Task: estimate the G0W0 from HSE06 with spin-orbit coupling result for intermetallic SrSn8 (No. 164) (start: HSE06).
Answer: margin of the class by G0W0 0.20 eV, inversion energy by G0W0 (negative if inverted) -0.20 eV and lasting inversion energy by G0W0 -0.20 eV